First-principles data

[HSE06 + SOC] Te2SO7 (Pmn21), conduction electrons: Seebeck coefficient at 600 K and a carrier concentration of 1e+18 cm⁻³ = -706 μV/K, Seebeck coefficient at 600 K and a carrier concentration of 1e+19 cm⁻³ = -508 μV/K, Seebeck coefficient at 600 K and a carrier concentration of 1e+20 cm⁻³ = -313 μV/K, Seebeck coefficient at 600 K and a carrier concentration of 1e+21 cm⁻³ = -141 μV/K
[r²SCAN shifted to the HSE06 gap] CaY2PtO6 (P21/c): direct absorption onset at α = 1 μm⁻¹ = 4.13 eV, theoretical absorption onset energy minus bandgap = 0.16 eV, direct absorption onset at α = 10 μm⁻¹ = 4.68 eV, direct absorption coefficient at 589 nm = 0.00 per μm, photovoltaic efficiency limit of a 0.5 μm film from direct optical transitions = 0.0 %